Simulation summary

compound & symmetry & method & result \\
\hline
Pt4Ag7 & Cm & DFT (r2SCAN) & average Bader volume of Pt 17.9 Å3; average Bader volume of Ag 15.5 Å3 \\
PbLaCoSbO6 & Pc & r2SCAN+U & average Bader volume of Pb 19.0 Å3; average Bader volume of La 18.0 Å3; average Bader volume of Co 9.0 Å3; average Bader volume of Sb 8.7 Å3; average Bader volume of O 12.5 Å3 \\
Hf6MnBi2 & P-62m & DFT (r2SCAN) & average Bader volume of Hf 18.6 Å3; average Bader volume of Mn 21.2 Å3; average Bader volume of Bi 31.5 Å3 \\
BiSe2 & C2/m & r2SCAN+rVV10 & average Bader volume of Bi 26.3 Å3; average Bader volume of Se 32.1 Å3 \\
Fr2Pb2Ge2O7 & P-3m1 & DFT (r2SCAN) & average Bader volume of Fr 37.3 Å3; average Bader volume of Pb 29.2 Å3; average Bader volume of Ge 8.3 Å3; average Bader volume of O 17.2 Å3 \\
La2Zn3Al6 & P-62m & DFT (r2SCAN) & average Bader volume of La 23.4 Å3; average Bader volume of Zn 25.2 Å3 \\
Y2Pd12As7 & P-3 & DFT (r2SCAN) & average Bader volume of Y 15.8 Å3; average Bader volume of Pd 17.0 Å3; average Bader volume of As 17.0 Å3 \\
Pd9AlSn2 & P4/mmm & DFT (r2SCAN) & average Bader volume of Pd 16.4 Å3; average Bader volume of Al 7.5 Å3; average Bader volume of Sn 15.4 Å3 \\